Q: What does r²SCAN+rVV10 give for In36RhTe17Se18 [P3m1]?
A: The magnetic moment is 0.00 μB per atom.

Q: What does r2SCAN meta-GGA give for Nb4CuC2S [P-6m2]?
A: The colour CIELAB (L*) is 76, the colour CIELAB (a*) is 2, the colour CIELAB (b*) is 1 and the colour CIELAB (C*) is 2.

Q: What does G0W0 from r²SCAN give for In3Te2 [R-3m] (start: r²SCAN)?
A: The lifetime of electrons at 2 eV by G0W0 is 4.5 fs, the inelastic mean free path of electrons at 2 eV by G0W0 is 2.12 nm, the lifetime of holes at 2 eV by G0W0 is 9.1 fs, the inelastic mean free path of holes at 2 eV by G0W0 is 3.5 nm and the inelastic mean free path of electrons at 5 eV by G0W0 is 1.0 nm.

Task: estimate the r²SCAN+rVV10 result for CrPSe3S [C2/m].
Answer: elastic constant (C46) 0.5 GPa

Q: What does r²SCAN+U give for KNaV4O9·2H2O [C2/c]?
A: The electron effective mass is 23.00 electron masses.

Task: estimate the r2SCAN meta-GGA result for BaCaO2 [Pnma].
Answer: quadrupole coupling size (Ca) 2.43 MHz and highest NQR line (Ca) 0.496 MHz

Task: estimate the r²SCAN+rVV10 with HSE06 band edges result for the H interstitial (H_i) in ScSbTe3 [Pnma].
Answer: transition level above valence band (+1/-1) 0.56 eV and transition level below conduction band (+1/-1) 0.59 eV

Task: estimate the r2SCAN meta-GGA result for Ba2TeO5 [C2].
Answer: largest Pockels coefficient 1.06 pm/V, largest n3r 5.36 pm/V and largest n3r over the permittivity along the field 0.75 pm/V

Q: What does r2SCAN meta-GGA give for LaScIn6 [P4/mmm]?
A: The permittivity at 633 nm (ε1) is -17 and the permittivity at 633 nm (ε2) is 26.

Q: What does AMSET without the carriers' screening of phonons (r²SCAN's bands fitted to HSE06's, with spin-orbit coupling) give for AgZn2GaO4 [I-42m]?
A: The Seebeck coefficient with 10¹⁹ holes per cm³ at 300 K by AMSET is 494 μV/K, the mobility of holes at 300 K by AMSET along the second-best axis is 4 cm²/(V s), the rate at which polar phonons scatter holes in the pure crystal at 300 K is 129.2 per ps, the share of polar phonons in the pure crystal's scattering of holes at 300 K is 69 %, the ratio of the best axis's peak power factor with holes at 300 K by AMSET to the worst axis's at that doping is 3.1 and the peak power factor with holes at 300 K by AMSET along the best axis is 5.0 μW/(cm K²).

Q: What does r2SCAN meta-GGA give for CsIrSe2 [P-3m1] (on the lattice of CsIrS2)?
A: The lowest optical phonon at the zone centre (negative if imaginary) is 69.73 cm⁻¹, the mean electronic relative permittivity is 9.376 and the long-wavelength refractive index (mean over directions) is 3.062.

Task: estimate the optB88-vdW result for a neutral missing Zr atom (VZr) (5-fold site) in HfZr2Pd4As4 [P1] (33-atom simulation cell, with respect to the elemental phases) (remark: doubtful: it includes the strain energy of another functional's geometry).
Answer: formation energy 3.06 eV

Task: estimate the r2SCAN meta-GGA result for K2IrTe3O12 [C2/m].
Answer: electrons per atom (filled shells, K 3p) 6.0, band centre from the valence band top (filled shells, K 3p) -13.08 eV, electrons per atom (filled shells, Ir 5d) 6.5, band centre from the valence band top (filled shells, Ir 5d) -3.51 eV, electrons per atom (filled shells, Te 5s) 0.7 and band centre from the valence band top (filled shells, Te 5s) -11.37 eV

Task: estimate the r²SCAN + SOC result for TaS4 [C2/c] (remark: The undoped crystal's own electrons and holes change the coefficient by 10 μV/K or more up to 10¹⁸ per cm³ at 600 K and up to 10¹⁹ at 900 K, and the second set's often at heavier doping and lower temperature too. Those values hang on the gap, and on giving electrons and holes the same relaxation time. r2SCAN usually makes a gap too narrow. HSE06 gives these bands a gap of 1.29 eV).
Answer: undoped Seebeck coefficient (600 K) -14 μV/K and undoped Seebeck coefficient (900 K) 3 μV/K

Q: What does r2SCAN meta-GGA give for Zr3ZnAl [Cmcm]?
A: The states at the Fermi level is 0.61 per eV per atom.

Task: estimate the r2SCAN meta-GGA result for Hf2CrPd [P4/mmm].
Answer: field gradient Vzz (Hf) 0.47 ×10²¹ V/m², field gradient's asymmetry (Hf) 0.00, quadrupole coupling size (Hf) 38.2 MHz, highest NQR line (Hf) 8.19 MHz, field gradient Vzz (Cr) 3.05 ×10²¹ V/m² and field gradient's asymmetry (Cr) 0.00

Q: What does PBEsol+DMFT give for FeCo4Pt [F-43m]?
A: The largest lasting moment of a d shell in the paramagnet is 2.588 μB and the largest instantaneous moment of a d shell is 2.817 μB.

Q: What does r²SCAN+rVV10 give for Ca2MgSb2 [Cmc21]?
A: The field gradient Vzz (Mg) is 0.90 ×10²¹ V/m², the field gradient's asymmetry (Mg) is 0.69, the quadrupole coupling size (Mg) is 4.35 MHz and the highest NQR line (Mg) is 1.21 MHz.

Q: What does r²SCAN shifted to the HSE06 gap give for KYO2 [P63/mmc]?
A: The refractive index at 589 nm (across c) is 1.86 and the refractive index at 589 nm (along c) is 1.78.

Q: What does DD-r²SCANH give for ZnN6 [C2] ((001) in-plane biaxial strain of -3%)?
A: The calculated smallest direct gap is 6.574 eV.

Q: What does HSE06 + SOC give for silicon monoselenide [Cmc21]?
A: The undoped conductivity over relaxation time (a, 600 K) is 0.00020 ×10¹⁸ per Ω m s, the undoped conductivity over relaxation time (a, 900 K) is 0.0093 ×10¹⁸ per Ω m s, the undoped conductivity over relaxation time (b, 600 K) is 0.00013 ×10¹⁸ per Ω m s, the undoped conductivity over relaxation time (b, 900 K) is 0.0056 ×10¹⁸ per Ω m s, the undoped conductivity over relaxation time (c, 600 K) is 0.00074 ×10¹⁸ per Ω m s and the undoped conductivity over relaxation time (c, 900 K) is 0.035 ×10¹⁸ per Ω m s.

Task: estimate the DFT (PBEsol) result for a (100)-cut slab of YbCu2Si2 (~8 Å thick, outermost Cu replaced by Pt).
Answer: work function 4.36 eV

Task: estimate the r²SCAN+D4 result for VSCl [C2/m].
Answer: barrier to sliding 1.28 meV/Å²

Q: What does SevenNet-0 (machine-learned potential) give for Fe6ZnGe [P4/mmm] ((001) in-plane biaxial strain of -0.8%)?
A: The lowest optical phonon at the zone centre (negative if imaginary) is 81.33 cm⁻¹.

Task: estimate the vdW-DF3-opt2 result for SrAg2AlGe [C2].
Answer: calculated band gap 0.00 eV

Q: What does r²SCAN+rVV10 give for TlAgBiBr6 [P-31c]?
A: The field gradient Vzz (Tl) is -0.08 ×10²¹ V/m², the field gradient's asymmetry (Tl) is 0.00, the field gradient Vzz (Ag) is 0.18 ×10²¹ V/m², the field gradient's asymmetry (Ag) is 0.00, the field gradient Vzz (Bi) is 2.54 ×10²¹ V/m² and the field gradient's asymmetry (Bi) is 0.00.

Q: What does r2SCAN meta-GGA give for Y3Ni2Al6 [Im-3m]?
A: The states at the Fermi level is 0.28 per eV per atom.

Q: What does HSE06 hybrid DFT give for the (100) face of mullite-type Bi2Fe4O9 (terminated by Bi over FeO, from the bulk band edges)?
A: The surface electron affinity is 1.95 eV.

Q: What does PBEsol+U give for Mn5Ti4O18 [P-1] (remark: without LO-TO splitting)?
A: The highest zone-center phonon is 781 cm⁻¹.

Q: What does DFT (PBEsol) give for Y4Ni2SiGe3 [Cm]?
A: The volume is 19.0 Å³ per atom.

Task: estimate the r2SCAN meta-GGA result for Ni4GaGe3 [Cm].
Answer: field gradient Vzz (Ga) -11.6 ×10²¹ V/m², field gradient's asymmetry (Ga) 0.23, quadrupole coupling size (Ga) 48.0 MHz and highest NQR line (Ga) 24.2 MHz

Q: What does TASK give for GaAl3P3Sb [P3m1]?
A: The electron effective mass is 0.20 electron masses.